[r2SCAN+U] Ra₂NiTe₃O₁₂ [R3̄m]: magnetic moment = 0.00 μB per formula unit
[r2SCAN+rVV10] CrSF [Pmmn] (remark: the magnetic order is undecided): magnetic moment = 0.00 μB per formula unit
[HSE12s] Co₃Ge [Pm3̄m]: magnetic moment = 5.14 μB per formula unit
[r2SCAN+rVV10] CuSnCl₃ [R3c]: magnetic moment = 0.00 μB per formula unit
[r2SCAN+rVV10] LaSbTe [Pnma]: magnetic moment = 0.00 μB per formula unit
[r2SCAN+rVV10] Ca₃EuBi₂O [I4mm]: magnetic moment = 0.00 μB per formula unit
[mBEEF] Fe5Ir4 [I4/mmm] (remark: not the ground state): magnetic moment = 14.81 μB per formula unit
[DFT-r2SCAN] Ni3Ge2 [R-3m]: magnetic moment = 0.00 μB per formula unit